1. Ni$_2$PtSc$_5$ (I4/mcm): r2SCAN meta-GGA energy above hull 20 meV/atom, cohesive energy 5.01 eV/atom, states at Fermi level 1.15 per eV per atom, unenhanced Sommerfeld coefficient 21.76 mJ/(mol K²), density 5.96 g/cm³, formation energy with spin-orbit coupling -0.617 eV/atom
2. Al$_2$PTi$_6$ (P$\bar{6}$2m): PBEsol+DMFT electronic heat capacity coefficient γ 17.793 mJ/(mol K²)
3. moskvinite KNa$_2$O$_{15}$Si$_6$Y: r2SCAN meta-GGA isochoric heat capacity (50 K) 68 J/(mol K), isochoric heat capacity (100 K) 172 J/(mol K), isochoric heat capacity (200 K) 320 J/(mol K), isochoric heat capacity (298 K) 412 J/(mol K), isochoric heat capacity (600 K) 540 J/(mol K), isochoric heat capacity (1000 K) 590 J/(mol K)
4. nickel-platinum-aluminum glass (54 at.% Ni, 28 at.% Pt and 18 at.% Al): r2SCAN meta-GGA (remark: a learned potential made the glass; some cells are partly ordered) states at Fermi level 1.2 per eV per atom, bare Sommerfeld coefficient 3.4 ×10⁻⁴ k_B/K per atom
5. NTaZr (P4/nmm): r2SCAN meta-GGA energy above hull 33 meV/atom, cohesive energy 7.42 eV/atom, states at Fermi level 0.47 per eV per atom, unenhanced Sommerfeld coefficient 3.30 mJ/(mol K²), density 10.95 g/cm³, formation energy with spin-orbit coupling -1.274 eV/atom
6. Br$_8$CdFe$_2$K (C2/m): r2SCAN+U+rVV10 energy above hull 94 meV/atom, states at Fermi level 0.48 per eV per atom, unenhanced Sommerfeld coefficient 13.6 mJ/(mol K²), density 3.91 g/cm³
7. monoclinic Ba$_2$CoO$_7$Si$_2$: r2SCAN+U isochoric heat capacity (50 K) 49 J/(mol K), isochoric heat capacity (100 K) 107 J/(mol K), isochoric heat capacity (200 K) 175 J/(mol K), isochoric heat capacity (298 K) 216 J/(mol K), isochoric heat capacity (600 K) 269 J/(mol K), isochoric heat capacity (1000 K) 287 J/(mol K)
8. FO$_7$W$_3$ (Cmmm): r2SCAN+U energy above hull 11 meV/atom, states at Fermi level 0.11 per eV per atom, unenhanced Sommerfeld coefficient 2.9 mJ/(mol K²), density 8.79 g/cm³, states at Fermi level with spin-orbit coupling 0.11 per eV per atom
9. Ba$_2$CrSe$_6$Ti (P$\bar{3}$m1): r2SCAN+rVV10 energy above hull 41 meV/atom, cohesive energy 4.49 eV/atom, states at Fermi level 0.71 per eV per atom, unenhanced Sommerfeld coefficient 16.8 mJ/(mol K²), density 5.58 g/cm³
10. CuIr$_3$Ni$_2$ (P4mm): PBEsol+DMFT electronic heat capacity coefficient γ 24.672 mJ/(mol K²)
11. InAl5P6 (C222): r2SCAN meta-GGA lowest optical phonon at the zone centre (negative if imaginary) 95.77 cm⁻¹, mean linear thermal expansion coefficient at 300 K 3.551 10⁻⁶/K, mean Grüneisen parameter at 300 K 0.571, heat capacity at constant pressure at 300 K 250.2 J/(mol K), entropy at 298.15 K 263.2 J/(mol K)
12. NaLiSn2Se4 (Fmm2): r2SCAN+rVV10 energy above hull 58 meV/atom, cohesive energy 3.33 eV/atom, states at Fermi level 0.15 per eV per atom, unenhanced Sommerfeld coefficient 2.88 mJ/(mol K²), density 4.94 g/cm³, formation energy with spin-orbit coupling -0.770 eV/atom